According to r2SCAN + SOC, electrons in BaAg2SiSe2S2 (C2, No. 5) has a maximum S²σ/τ at 300 K of 2.8 ×10¹⁰ W/(m K² s), a maximum S²σ/τ at 600 K of 9.5 ×10¹⁰ W/(m K² s) and a maximum S²σ/τ at 900 K of 18 ×10¹⁰ W/(m K² s).
According to r2SCAN + SOC, electrons in zinc selenite (Pnma, No. 62) has a maximum S²σ/τ at 300 K of 15 ×10¹⁰ W/(m K² s), a maximum S²σ/τ at 600 K of 41 ×10¹⁰ W/(m K² s) and a maximum S²σ/τ at 900 K of 61 ×10¹⁰ W/(m K² s).
According to r2SCAN + SOC, holes in caesium hexafluorohafnate (P-3m1, No. 164) (remark: The holes are so heavy that they may hop rather than move in bands, which the calculation assumes) has a maximum S²σ/τ at 300 K of 8.1 ×10¹⁰ W/(m K² s), a maximum S²σ/τ at 600 K of 8.2 ×10¹⁰ W/(m K² s) and a maximum S²σ/τ at 900 K of 8.0 ×10¹⁰ W/(m K² s).
According to HSE06 + SOC, electrons in AgScF4 (P2_1/c, No. 14) has a maximum S²σ/τ at 300 K of 3.3 ×10¹⁰ W/(m K² s), a maximum S²σ/τ at 600 K of 9.2 ×10¹⁰ W/(m K² s) and a maximum S²σ/τ at 900 K of 16 ×10¹⁰ W/(m K² s).
According to r2SCAN + SOC, holes in Rb3Au7 (Cmmm, No. 65) (remark: The undoped crystal's own electrons and holes change the coefficient by 10 μV/K or more up to 10²¹ per cm³ at 300 K, up to 10²¹ at 600 K and up to 10²¹ at 900 K, and the second set's often at heavier doping and lower temperature too. Those values, of which some even have their sign reversed, hang on the overlap, and on giving electrons and holes the same relaxation time. r2SCAN can close a real gap. HSE06 gives these bands no gap) has a maximum S²σ/τ at 900 K of 0.019 ×10¹⁰ W/(m K² s).
At the r2SCAN + SOC level, electrons in Ag6SbAsS6 (R3) shows a maximum S²σ/τ at 300 K of 10 ×10¹⁰ W/(m K² s), a maximum S²σ/τ at 600 K of 28 ×10¹⁰ W/(m K² s) and a maximum S²σ/τ at 900 K of 41 ×10¹⁰ W/(m K² s).
According to r2SCAN + SOC, electrons in YCuZnAs2 (P3m1, No. 156) (remark: The undoped crystal's own electrons and holes change the coefficient by 10 μV/K or more up to 10¹⁸ per cm³ at 300 K, up to 10¹⁹ at 600 K and up to 10²⁰ at 900 K, and the second set's often at heavier doping and lower temperature too. Those values, of which some even have their sign reversed, hang on the gap, and on giving electrons and holes the same relaxation time. r2SCAN usually makes a gap too narrow. HSE06 gives these bands a gap of 0.37 eV) has a largest ratio of power factor to scattering time at 300 K with a thermopower of at least 100 μV/K in magnitude of 14 ×10¹⁰ W/(m K² s).
At the HSE06 + SOC level, electrons in potassium zinc orthophosphate (Pna2_1, No. 33) shows a maximum S²σ/τ at 300 K of 2.9 ×10¹⁰ W/(m K² s), a maximum S²σ/τ at 600 K of 8.1 ×10¹⁰ W/(m K² s) and a maximum S²σ/τ at 900 K of 15 ×10¹⁰ W/(m K² s).
According to r2SCAN + SOC, electrons in C6H12CaO14P2 (P-1, No. 2) has a maximum S²σ/τ at 300 K of 6.3 ×10¹⁰ W/(m K² s), a maximum S²σ/τ at 600 K of 9.7 ×10¹⁰ W/(m K² s) and a maximum S²σ/τ at 900 K of 10 ×10¹⁰ W/(m K² s).
At the r2SCAN + SOC level, electrons in ZrGeTeSe3 (Cmc21) (remark: The undoped crystal's own electrons and holes change the coefficient by 10 μV/K or more up to 10¹⁸ per cm³ at 600 K and up to 10¹⁹ at 900 K, and the second set's often at heavier doping and lower temperature too. Those values hang on the gap, and on giving electrons and holes the same relaxation time. r2SCAN usually makes a gap too narrow. HSE06 gives these bands a gap of 0.86 eV) shows a maximum S²σ/τ at 300 K of 8.3 ×10¹⁰ W/(m K² s), a maximum S²σ/τ at 600 K of 20 ×10¹⁰ W/(m K² s) and a maximum S²σ/τ at 900 K of 28 ×10¹⁰ W/(m K² s).
According to HSE06 + SOC, holes in SrP3 (C2/m, No. 12) has a maximum S²σ/τ at 300 K of 14 ×10¹⁰ W/(m K² s), a maximum S²σ/τ at 600 K of 26 ×10¹⁰ W/(m K² s) and a maximum S²σ/τ at 900 K of 33 ×10¹⁰ W/(m K² s).
At the r2SCAN + SOC level, holes in MgTa2N4 (Cmcm) (remark: The undoped crystal's own electrons and holes change the coefficient by 10 μV/K or more up to 10¹⁸ per cm³ at 900 K, and the second set's often at heavier doping and lower temperature too. Those values hang on the gap, and on giving electrons and holes the same relaxation time. r2SCAN usually makes a gap too narrow. HSE06 gives these bands a gap of 1.29 eV) shows a maximum S²σ/τ at 300 K of 9.0 ×10¹⁰ W/(m K² s), a maximum S²σ/τ at 600 K of 24 ×10¹⁰ W/(m K² s) and a maximum S²σ/τ at 900 K of 41 ×10¹⁰ W/(m K² s).
At the r2SCAN + SOC level, holes in ThRh2 (P6_3/mmc, No. 194) (remark: The undoped crystal's own electrons and holes change the coefficient by 10 μV/K or more up to 10²¹ per cm³ at 300 K, up to 10²¹ at 600 K and up to 10²¹ at 900 K, and the second set's often at heavier doping and lower temperature too. Those values, of which some even have their sign reversed, hang on the overlap, and on giving electrons and holes the same relaxation time. HSE06 gives these bands no gap) shows a maximum S²σ/τ at 300 K of 0.75 ×10¹⁰ W/(m K² s), a maximum S²σ/τ at 600 K of 1.2 ×10¹⁰ W/(m K² s) and a maximum S²σ/τ at 900 K of 1.6 ×10¹⁰ W/(m K² s).
According to r2SCAN + SOC, electrons in BiGaO3 (P4mm) has a maximum S²σ/τ at 300 K of 2.6 ×10¹⁰ W/(m K² s), a maximum S²σ/τ at 600 K of 7.2 ×10¹⁰ W/(m K² s) and a maximum S²σ/τ at 900 K of 13 ×10¹⁰ W/(m K² s).
At the HSE06 + SOC level, holes in LiReO2F4 (P-421m) (remark: The holes are so heavy that they may hop rather than move in bands, which the calculation assumes) shows a maximum S²σ/τ at 300 K of 3.0 ×10¹⁰ W/(m K² s), a maximum S²σ/τ at 600 K of 1.7 ×10¹⁰ W/(m K² s) and a maximum S²σ/τ at 900 K of 1.2 ×10¹⁰ W/(m K² s).
According to HSE06 + SOC, holes in Sr2PdO3 (Immm, No. 71) has a maximum S²σ/τ at 300 K of 29 ×10¹⁰ W/(m K² s), a maximum S²σ/τ at 600 K of 53 ×10¹⁰ W/(m K² s) and a maximum S²σ/τ at 900 K of 67 ×10¹⁰ W/(m K² s).